Calculated properties

According to r2SCAN meta-GGA, BaPd intermetallic in Cmcm, no. 63 has a ratio of the second-largest to the largest principal plasma energy of 0.71, an α_sol (flat surface) of 53 %, a luminous transmittance in daylight (10 nm film) of 38 %, a localized surface plasmon resonance quality factor −ε1/ε2 at 633 nm of 0.00, an optical reflectance for 633 nm light of 42 % and a reflectance difference between polarizations at 633 nm of 15 points. According to r2SCAN meta-GGA, Cr3Si-type Mo3Sn has a ratio of the second-largest to the largest principal plasma energy of 1, an α_sol (flat surface) of 39 %, a luminous transmittance in daylight (200 nm film) of 0.00 %, a localized surface plasmon resonance quality factor −ε1/ε2 at 555 nm of 0.00, an optical reflectance for 555 nm light of 62 % and a reflectance difference between polarizations at 555 nm of 0 points. According to r2SCAN+rVV10, 1T-zirconium(IV) telluride in P-3m1, no. 164 has a ratio of the second-largest to the largest principal plasma energy of 1, an α_sol (flat surface) of 57 %, a luminous transmittance in daylight (200 nm film) of 0.00 %, a localized surface plasmon resonance quality factor −ε1/ε2 at 555 nm of 0.00, an optical reflectance for 555 nm light of 36 % and a reflectance difference between polarizations at 555 nm of 12 points.